{"compound": "O6 Rb1 Sc1 Se2", "space_group": "P6_3mc", "method": "r2SCAN meta-GGA", "Pugh ratio (K/G)": 1.61, "longitudinal sound velocity [km s⁻¹]": 4.35, "vt [km s⁻¹]": 2.54, "Debye-averaged speed of sound [km s⁻¹]": 2.82, "TD [K]": 327, "minimum lattice contribution to the thermal conductivity [W/mK]": 0.80}
{"compound": "Al3 Co1 Cu2 Hf1 Zr2", "space_group": "Amm2", "method": "r2SCAN meta-GGA", "remark": "metallic, and in good metals electrons carry most of the heat", "Pugh ratio (K/G)": 1.92, "longitudinal sound velocity [km s⁻¹]": 5.75, "vt [km s⁻¹]": 3.18, "Debye-averaged speed of sound [km s⁻¹]": 3.55, "TD [K]": 418, "minimum lattice contribution to the thermal conductivity [W/mK]": 1.1}
{"compound": "Au1 Ca1 Si3 Y1", "space_group": "Fmmm", "method": "r2SCAN meta-GGA", "remark": "metallic, and in good metals electrons carry most of the heat", "Pugh ratio (K/G)": 1.55, "longitudinal sound velocity [km s⁻¹]": 5.53, "vt [km s⁻¹]": 3.26, "Debye-averaged speed of sound [km s⁻¹]": 3.61, "TD [K]": 394, "minimum lattice contribution to the thermal conductivity [W/mK]": 0.90}
{"compound": "Ba1 In2 Mg6", "space_group": "P4/mmm", "method": "r2SCAN meta-GGA", "remark": "metallic, and in good metals electrons carry most of the heat", "Pugh ratio (K/G)": 1.70, "longitudinal sound velocity [km s⁻¹]": 4.31, "vt [km s⁻¹]": 2.47, "Debye-averaged speed of sound [km s⁻¹]": 2.75, "TD [K]": 274, "minimum lattice contribution to the thermal conductivity [W/mK]": 0.58}
{"compound": "Ir1 La2 Ni1", "space_group": "P2_1/m", "method": "r2SCAN meta-GGA", "remark": "metallic, and in good metals electrons carry most of the heat", "Pugh ratio (K/G)": 3.45, "longitudinal sound velocity [km s⁻¹]": 3.26, "vt [km s⁻¹]": 1.49, "Debye-averaged speed of sound [km s⁻¹]": 1.68, "TD [K]": 175, "minimum lattice contribution to the thermal conductivity [W/mK]": 0.42}
{"compound": "C1 Ga2 Sc6", "space_group": "Fm-3m", "method": "r2SCAN meta-GGA", "remark": "metallic, and in good metals electrons carry most of the heat", "Pugh ratio (K/G)": 1.40, "longitudinal sound velocity [km s⁻¹]": 6.24, "vt [km s⁻¹]": 3.78, "Debye-averaged speed of sound [km s⁻¹]": 4.17, "TD [K]": 463, "minimum lattice contribution to the thermal conductivity [W/mK]": 1.1}
{"compound": "Ca1 Se8 Ti4", "space_group": "R-3m", "method": "r2SCAN meta-GGA", "Pugh ratio (K/G)": 1.49, "longitudinal sound velocity [km s⁻¹]": 4.01, "vt [km s⁻¹]": 2.39, "Debye-averaged speed of sound [km s⁻¹]": 2.64, "TD [K]": 271, "minimum lattice contribution to the thermal conductivity [W/mK]": 0.58}
{"compound": "Ag2In2Te3Se", "space_group": "C2", "method": "r2SCAN+rVV10", "Pugh ratio (K/G)": 3.47, "longitudinal sound velocity [km s⁻¹]": 3.30, "vt [km s⁻¹]": 1.51, "Debye-averaged speed of sound [km s⁻¹]": 1.70, "TD [K]": 159, "minimum lattice contribution to the thermal conductivity [W/mK]": 0.35}